compound; method; remark; photoemission threshold [eV]
epitaxial ZrO2 in contact with Si(001), with 2 added O atoms; r2SCAN with dielectric-dependent hybrid r2SCAN band edges; "doubtful; this method failed its lab check"; 1.65